Calculated properties

TlYPuCl6 in P-31c by r²SCAN+U => volume per atom 33.6 Å^3/atom
a-Hf₀.₅₉La₀.₃₂Sr₀.₀₉Ox by r²SCAN+rVV10 (remark: a learned potential made the glass) => Cahill-Pohl lower limit to the thermal conductivity at room temperature 0.78 W m⁻¹ K⁻¹, Cahill-Pohl minimum thermal conductivity at high temperature 0.85 W m⁻¹ K⁻¹, compressional wave velocity 4.41 km/s, shear sound velocity 2.30 km/s
BiAsO4 in Cmcm by r²SCAN shifted to the HSE06 gap+SOC => refractive index in the long-wavelength limit 2.06, ε_inf 4.24, optical constant n at 589 nm 2.13, birefringence in the long-wavelength limit 0.059, optical anisotropy Δn (589 nm) 0.070, Abbe number 21 [experiment: BiAsO4 (β, I41/a): refractive index 2.2 (at 589 nm, only one index listed)]
Sr₂ScZrAs₄ in P2/m by r²SCAN+rVV10 => imaginary part of the interband dielectric function at 3 eV 5.1, imaginary part of the interband dielectric function at 5 eV 9.7
lanthanum polyphosphate in C222₁ by r²SCAN (remark: signs depend on the cell's orientation) => linear EO (Pockels) coefficient r63 1.23 pm/V, linear EO (Pockels) coefficient r41 0.68 pm/V, linear EO (Pockels) coefficient r52 0.38 pm/V
La₆RhPd₅ in Immm by r²SCAN => plasma energy ħω_p 4.73 eV, RMS Fermi velocity 5.43 ×10⁵ m/s, ρ·λ 12.6 ×10⁻¹⁶ Ω m², minimum unscreened plasma frequency 4.45 eV, max. plasma freq. 4.96 eV, best-axis ρλ 11.6 ×10⁻¹⁶ Ω m²
NbMnFe₄ in F-43m by r²SCAN+SOC => Nb orbital magnetic moment (spin quantization axis along a) -0.018 μ_B, Mn orbital magnetic moment (spin quantization axis along a) -0.003 μ_B, Fe orbital magnetic moment (spin quantization axis along a) 0.034 μ_B
Li₃Ca₂NbO₆ in C2/m by r²SCAN => hole effective mass at 9 degrees from the direction perpendicular to the ab plane 1.5 mₑ, hole band mass in a direction inclined at 9° to [100] 4.9 mₑ, hole mass along the b-axis 4.9 mₑ
TbCu₄In (110) in F-43m, top layer a half-occupied layer of Cu, then TbCu₂In by r²SCAN => surface formation energy 1.56 J/m2
Ru₂SnP in Pmmn by r²SCAN => imaginary part of the interband dielectric function at 3 eV 13, imaginary part of the interband dielectric function at 5 eV 14
V4InC2P in P-6m2 by r²SCAN => unscreened Drude plasma energy 3.11 eV, minimum principal-axis bare plasma energy ħω_p,min 2.41 eV, lowest plasmon frequency 17.93 eV, αs (opaque sample) 46 %, visible transmittance T_vis at a film thickness of 10 nm 22 %, hyperbolic bandwidth 0.00 eV
BaSrO₂ in R-3m by the study of doping limits (r²SCAN, against HSE06's band edges) => p-type pinning energy relative to the VBM 0.43 eV, EC − EF at the n-type doping limit -0.29 eV